Simulation summary

1. Ce1 Cl6 K2 Na1 (space group #14): r2SCAN+U unit-cell volume (Z = 2) 593.4 Å³
2. ordered YSc0.5In0.5N2 (space group #5): PET-OMat-S (machine-learned potential) unit cell volume 433.8 Å³, number of atoms in the cell 32
3. Pt1 Si2 Ti2 (space group #12): HSE cell volume V (Z = 2) 148.1 Å³, volume per atom 14.81 Å³
4. VTc3Ru2Rh2 (space group Pmm2): r²SCAN unit cell volume 109.8 Å³, number of formula units Z 1
5. Hf3N4 (space group Fd-3m): PET-OMat-S+D3(BJ) (machine-learned potential) cell volume 731.3 Å³, number of formula units Z 8, volume per atom 13.06 Å³
6. In1 N1 (space group #194): GGA-PBEsol unit cell volume (8 atoms) 103.8 Å³
7. FeRh4Pt5 (space group Pmmm): r²SCAN unit-cell volume (Z = 1) 144.6 Å³
8. Ba4 Co1 Nb1 O8 (space group #65): r²SCAN unit-cell volume 443.5 Å³, number of atoms in the cell 28, volume per atom 15.84 Å³
9. C3 Ga2 Nb5 (space group #166): PET-OMat-S (machine-learned potential) unit cell volume (hexagonal axes, Z = 3) 423.5 Å³, volume per atom 14.12 Å³
10. Ru1 Si4 Zr1 (space group #38): GGA-PBEsol cell volume V (12 atoms) 175.1 Å³
11. GaSbAs2 (space group P-4m2): GGA-PBEsol cell volume 109.6 Å³, number of formula units Z 1, volume per atom 27.39 Å³
12. Co3 Ge4 Pt1 (space group #12): HSE volume of the conventional unit cell 219.1 Å³, number of atoms in the cell 16, volume per atom 13.69 Å³
13. Ag1 Au1 Ba1 Ca1 (space group #216): MS0 volume of the conventional unit cell (Z = 4) 459.1 Å³
14. Ag1 Cu1 In1 Ru1 (space group #47): GGA-PBEsol unit cell volume (4 atoms) 61.10 Å³, volume per atom 15.27 Å³
15. half-Heusler CdCuSb: GGA-PBE cell volume V 260.7 Å³, number of formula units Z 4
16. Al1 Ga1 N1 P1 (space group #160): PET-OMAD-S (machine-learned potential) cell volume (hexagonal axes) 180.1 Å³, number of atoms in the cell 12
17. Ba1 Ni1 O3 Rb1 (space group #64): r2SCAN+U cell volume (48 atoms) 861.1 Å³
18. Mo4AlSe8 (space group R3m): PET-OMat-S (machine-learned potential) (remark: doubtful) conventional cell volume (hexagonal axes, Z = 3) 810.9 Å³
19. Ba1 Bi2 Li4 (space group #166): GGA-PBEsol volume of the unit cell (hexagonal axes) 531.0 Å³, number of formula units Z 3, volume per atom 25.28 Å³
20. ordered Cd0.625Hg0.375S0.875Se0.125 (space group #160): PET-MAD-S 1.6 (machine-learned potential) conventional cell volume (hexagonal axes) 1251 Å³, number of atoms in the cell 48
21. Co1 O14 S2 Te2 Yb2 (space group #2): r2SCAN+U conventional cell volume (21 atoms) 298.8 Å³
22. C3 Ca3 Se1 (space group #65): TM volume of the unit cell 292.2 Å³, number of atoms in the cell 14
23. Sc3GaN (space group P63/mmc): GGA-PBEsol volume of the conventional unit cell 167.4 Å³, number of atoms in the cell 10, volume per atom 16.74 Å³
24. Rb6PtGe2O2S6 (space group P-1): rev-vdW-DF2 unit cell volume (17 atoms) 447.6 Å³
25. Mo8 Ta1 Zr3 (space group #160): HSE volume of the unit cell (hexagonal axes, 36 atoms) 637.2 Å³, volume per atom 17.70 Å³
26. Ge2 Sn1 V3 (space group #156): r²SCAN (remark: doubtful) unit cell volume (Z = 2) 237.9 Å³, volume per atom 19.82 Å³
27. F6 Li3 Mo1 (space group #14): r2SCAN+U volume of the unit cell 209.4 Å³, number of atoms in the cell 20
28. RbNaCdTeSe (space group Ama2): GGA-PBEsol unit cell volume 644.6 Å³, number of atoms in the cell 20
29. wurtzite InP (space group P63mc): PBE+D3(BJ) volume of the unit cell (4 atoms) 102.6 Å³
30. F4 Ti1 Zr1 (space group #6): rVV10 conventional cell volume 77.87 Å³, number of formula units Z 1, volume per atom 12.98 Å³
31. MgSnN2 (space group R3m): PW91 unit cell volume (hexagonal axes) 178.0 Å³, number of atoms in the cell 12, volume per atom 14.84 Å³
32. Au1 Sr5 Zn2 (space group #140): r²SCAN unit cell volume 1106 Å³, number of formula units Z 4